tetragonal Ti3WCu2 (space group P4/mmm) was studied in GGA-PBEsol, where its volume of the unit cell (6 atoms) equals 87.68 Å³.
Within MS2, orthorhombic MnAl6 is found to have a cell volume V (28 atoms) of 418.4 Å³.
Within r²SCAN, tetragonal Mn2Pd9Sb (space group P4/mmm) is found to have a volume of the unit cell of 183.6 Å³, a number of formula units Z of 1 and a volume per atom of 15.30 Å³.
Within GGA-PBEsol, tetragonal LiPdH (space group P4/mmm) is found to have a unit cell volume (Z = 1) of 29.22 Å³.
trigonal Cd2STe (space group P3m1) was studied in r²SCAN, where its unit cell volume equals 240.5 Å³ and its number of formula units Z equals 2.
orthorhombic LiTaO3 (space group Cmcm) was studied in r2SCAN+rVV10, where its unit cell volume equals 276.0 Å³ and its number of atoms in the cell equals 20.
orthorhombic HfMnSi2 (space group Pmn2_1) was studied in GGA-PBEsol, where its unit-cell volume (8 atoms) equals 112.5 Å³.
Within HSE06+D3, chalcopyrite CuInS2 (space group I-42d) is found to have a volume of the unit cell of 330.2 Å³ and a number of formula units Z of 4.
Within HSE, monoclinic CaSbO3 (space group C2/m) is found to have a unit-cell volume (20 atoms) of 270.5 Å³ and a volume per atom of 13.52 Å³.
rhombohedral BiSbSeTe2 (space group R-3m) was studied in rev-vdW-DF2, where its cell volume V (hexagonal axes, Z = 6) equals 952.5 Å³.
hexagonal KCaYF6 (space group P-6) was studied in mBEEF, where its volume of the unit cell equals 122.7 Å³, its number of atoms in the cell equals 9 and its volume per atom equals 13.63 Å³.
Within WC, NiAs-type PtSn (space group P6_3/mmc) is found to have a unit cell volume of 80.98 Å³ and a number of formula units Z of 2.
Ti4ZnPbC2 (space group P-6m2) was studied in GGA-PBE, where its volume of the unit cell (8 atoms) equals 118.6 Å³ and its volume per atom equals 14.82 Å³.
monoclinic ScSbSe3 (space group P2_1/m) was studied in GGA-PBEsol, where its unit cell volume equals 265.1 Å³ and its number of atoms in the cell equals 10.
Within HSE, tetragonal Nb3Ru4Al (space group I4/mmm) is found to have a unit cell volume of 238.6 Å³, a number of atoms in the cell of 16 and a volume per atom of 14.91 Å³.
Within HSE, rhombohedral Pb4MgS2Se3 (space group R-3m) is found to have a cell volume V (hexagonal axes) of 793.3 Å³ and a number of formula units Z of 3.